1. MnNiO2 in P3m1: AM05 (remark: other calculations of this phase find no net moment) total magnetic moment per formula unit 5.96 μB
2. MgFeF4 in C2/c: HSE (remark: other calculations of this phase find no net moment) total magnetic moment per formula unit 4.00 μB
3. EuAg2Si2 in I4/mmm: HSE (remark: other calculations of this phase find no net moment) total magnetic moment per formula unit 6.99 μB
4. CdCl2-type NiI2: LDA+U (remark: not the ground state) total magnetic moment per formula unit 2.00 μB
5. SmIO5 in C2/c: r2SCAN+rVV10 (remark: 4f moments left out) total magnetic moment per formula unit 0.00 μB
6. RbAu3Ga2 in Pnma: r²SCAN total magnetic moment per formula unit 0.00 μB
7. LiV3O8 in P21/m: r²SCAN total magnetic moment per formula unit 0.00 μB
8. Tl3InCl4 in Im-3m: r2SCAN+rVV10 total magnetic moment per formula unit 0.00 μB
9. AlCr4SiS8 in Pmc21: r2SCAN+U total magnetic moment per formula unit 15.00 μB
10. CaRh2B2 in Fddd: GGA-PBE total magnetic moment per formula unit 0.00 μB
11. pyrochlore Y2Hf2O7 in Fd-3m: r²SCAN total magnetic moment per formula unit 0.00 μB
12. LuScMn2Ru2Si4 in C222: optPBE-vdW (remark: another spin order may be lower) total magnetic moment per formula unit 5.36 μB